tetragonal ordered Ga₀.₈Al₀.₂P [I4̄]; HISS; average volume per atom: 20.1 Å³ per atom
cubic NaInGe [F4̄3m]; r2SCAN; σ_abs/V for a small spherical nanoparticle in water at λ = 400–700 nm: 7.4 μm²/μm³; σ_abs/V for a small spherical nanoparticle in water at λ = 700–1350 nm: 4.1 μm²/μm³
rhombohedral Bi₂Ge₃Se₆ [R3m], at 300 K; r²SCAN+rVV10 (remark: metallic, and in good metals electrons carry most of the heat; the lattice part leaves out scattering by electrons, so may be too high); lattice thermal conductivity κ_L: 1.6 W/(m·K); phonon thermal conductivity of the isotopically pure crystal: 1.6 W/(m·K); phonon thermal conductivity for a grain size of 100 nm: 1.4 W/(m·K); phonon thermal diffusivity: 0.99 mm²/s; constant-volume volumetric heat capacity ρc_v: 1.57 MJ/(m³ K); heat-capacity-weighted anharmonic linewidth-to-frequency ratio in percent: 2.8
ternary skutterudite Ge₃Ir₂S₃, As-on-S substitution, site 18f at 0.05 0.6 0.1; r²SCAN with HSE06 band edges; acceptor ionization energy (-/0): 0.01 eV; trap depth E_c − E_t (-/0): 1.58 eV
ZrSnS4 [Imma], (110) surface, 7.7 Å film; r2SCAN; conduction band minimum below the vacuum level: 5.25 eV
Co₃Pt₄Ni₂, (100)-oriented film, about 8 Å thick (on the ordered crystal's own axes); PBEsol; density of states N(E) averaged over approximately E_F ± 0.2 eV: 1.210 states/eV per atom; degree of spin polarisation around E_F: -59.99 %; maximum spin magnetic moment on a single atom: 2.042 μB
In(001) covered by CoSi(100); r²SCAN+rVV10; ideal work of separation (W_sep): 1.93 J m⁻²; d_min (film–substrate): 2.60 Å; contact potential difference: 0.60 eV
theta-aluminium oxide, missing Al atom next to a Ga-on-Al substitution; PBE0 (remark: the host may rearrange around v_Al(+1)); pair binding energy (Ga(Al)⁰ + V(Al)⁺ → (Ga(Al)–V(Al))⁺, positive if bound): -0.71 eV
monoclinic MnNi₄Zn [C2/m]; r2SCAN; zz component of the Mn electric-field-gradient tensor in its principal axis system: 1.43 ×10²¹ V/m²; Mn quadrupolar asymmetry parameter η_Q: 0.84; magnitude of e²qQ/h at the Mn site: 11.4 MHz; max. NQR freq. (Mn): 3.10 MHz; zz component of the Zn electric-field-gradient tensor in its principal axis system: 0.65 ×10²¹ V/m²; Zn quadrupolar asymmetry parameter η_Q: 0.72
monoclinic platinum monogermanide (PtGe) [C2/m]; r2SCAN; shortest Pt–Ge distance: 2.51 Å
tetragonal CHN; N12; calculated E_g^dir: 7.205 eV
tetragonal selenious anhydride (SeO₂) [P4₂/mbc]; r²SCAN+rVV10; average net Bader charge per Se atom: 2.10 e; average net Bader charge per O atom: -1.05 e
hexagonal Pd₆HfGe₄ [P6̄m2]; PBEsol (remark: without LO-TO splitting); highest optical phonon frequency at Γ: 272 1/cm
rhombohedral CoPdNi₂ [R3m], (112̄0) surface, 6.4 Å film; PBEsol; electron work function: 4.65 eV
trigonal CsTl₃(SeO₃)₂ [P3̄]; r2SCAN; bulk modulus B: 27 GPa
B2 RhAl [Pm-3m], +1% biaxial strain in the (110) plane; TASK; density of states N(E) averaged over approximately E_F ± 0.2 eV: 0.271 states/eV per atom; avg. Fermi velocity v_F: 6.026 10⁵ m/s